First-principles data

When ordered Y₂Te₀.₅Se₂.₅ (C2/m) (evaluated at temperature T = 600 K) is calculated with r²SCAN+rVV10, the lattice thermal conductivity κL of an individual 100 nm crystallite along the a axis is 1.1 W m-1 K-1, the lattice thermal conductivity along the b axis within a single 100 nm grain is 2.0 W m-1 K-1 and the c-axis κph within one 100 nm crystallite is 0.87 W m-1 K-1.
We ran DFT-HSE06 on Cd₃HgS₃Te (R3m) (constrained to the HgZn₃S₃Te lattice) and found that its calculated band gap Eg is 0.30 eV.